[r²SCAN] orthorhombic RbLiHfS3 (space group Cmcm), temperature: 300 K: frequency at 50% cumulative lattice thermal conductivity for 100 nm grains = 60 cm^-1, frequency at 90% cumulative lattice thermal conductivity for 100 nm grains = 188 cm^-1
[r²SCAN] B35 FeGe, temperature: 600 K: frequency at 50% cumulative lattice thermal conductivity for 100 nm grains = 118 cm^-1, frequency at 90% cumulative lattice thermal conductivity for 100 nm grains = 233 cm^-1
[r²SCAN] orthorhombic MgPt3O6 (space group Cmmm), temperature: 600 K: frequency at 50% cumulative lattice thermal conductivity for 100 nm grains = 102 cm^-1, frequency at 90% cumulative lattice thermal conductivity for 100 nm grains = 304 cm^-1
[r2SCAN+rVV10] HgCdSe2 (space group P3m1), at 300 K: frequency at 50% cumulative lattice thermal conductivity for 100 nm grains = 42 cm^-1, frequency at 90% cumulative lattice thermal conductivity for 100 nm grains = 99 cm^-1